- ZnTe (space group F-43m), vacancy of Zn next to interstitial H: HSE06 (remark: v_Zn–H_i(-3) is lower with its parts further apart) binding energy for EF at the CBM (positive = bound) -0.65 eV
- alpha-Al2O3 (space group R-3c), Cl on O's site next to Cl on O's site: PBE0 (remark: the host may rearrange around Cl_O(-1)) binding energy for Cl_O′ + Cl_O^• ⇌ (Cl_O-Cl_O)^× (positive = bound) 1.53 eV
- wurtzite BeO (space group P63mc), B on Be's site next to a vacancy of O: HSE06 (remark: B_Be–v_O(-5) can rearrange into a lower defect; B_Be–v_O(-5) is lower with its parts further apart; some electrons of B_Be–v_O(-5) may be the host's own; B_Be–v_O(-5) may not be converged; B_Be–v_O can rearrange into a lower defect) binding energy for B_Be′′′ + V_O′′ ⇌ (B_Be-V_O)′′′′′ (positive = bound) 0.57 eV
- zinc-blende gallium arsenide, (N_As–N_As) defect complex: r2SCAN binding energy for N_As^× + N_As^× ⇌ (N_As-N_As)^× (positive = bound) -0.24 eV
- diamond cubic silicon (space group Fd-3m), (Sn_Si–C_i) defect complex: r2SCAN binding energy for Sn_Si^× + C_i^• ⇌ (Sn_Si-C_i)^• (positive = bound) 0.42 eV, binding energy for Sn_Si^× + C_i^× ⇌ (Sn_Si-C_i)^× (positive = bound) 0.41 eV, binding energy for Sn_Si^× + C_i′ ⇌ (Sn_Si-C_i)′ (positive = bound) 0.36 eV
- alpha-gallium nitride, (Ca_Ga–S_N) defect complex: HSE06 binding energy for Ca_Ga^× + S_N^• ⇌ (Ca_Ga-S_N)^• (positive = bound) 0.25 eV, binding energy for Ca_Ga′ + S_N^• ⇌ (Ca_Ga-S_N)^× (positive = bound) 0.46 eV
- zircon (ZrSiO4), (Y_Zr–H_i) defect complex: HSE06 binding energy for Y_Zr′ + H_i^• ⇌ (Y_Zr-H_i)^× (positive = bound) 0.46 eV, binding energy for Y_Zr′ + H_i′ ⇌ (Y_Zr-H_i)′′ (positive = bound) -0.23 eV
- m-hafnium oxide, (N_O–Ti_Hf) defect complex: r2SCAN (remark: the host may rearrange around N_O–Ti_Hf(+5); N_O(+5) may not be converged) binding energy for N_O^••••• + Ti_Hf^× ⇌ (N_O-Ti_Hf)^••••• (positive = bound) 0.98 eV
- hexagonal lanthanum oxide (space group P-3m1), (Al_La–Hf_La) defect complex: HSE06 binding energy for EF at midgap (positive = bound) 0.34 eV, binding energy for EF at the CBM (positive = bound) 0.05 eV
- wurtzite aluminum nitride, (Be_Al–Ga_Al) defect complex: HSE06 binding energy for Be_Al^× + Ga_Al^× ⇌ (Be_Al-Ga_Al)^× (positive = bound) 0.02 eV, binding energy for Be_Al′ + Ga_Al^× ⇌ (Be_Al-Ga_Al)′ (positive = bound) 0.03 eV
- HZO (space group Pc), (Al_Zr–Ti_Hf) defect complex, ordered alloy: PBE0 (remark: the host may rearrange around Al_Zr–Ti_Hf(+2); the host may rearrange around Al_Zr(+1)) binding energy for Al_Zr^• + Ti_Hf^• ⇌ (Al_Zr-Ti_Hf)^•• (positive = bound) 0.14 eV
- rhombohedral LaAlO3 (space group R-3c), Sr on La's site next to a vacancy of La: HSE06 (remark: Sr_La–v_La(0) has rearranged away from the named sites; the host may rearrange around Sr_La–v_La(0)) binding energy for neutral pair from neutral constituents (positive = bound) 1.03 eV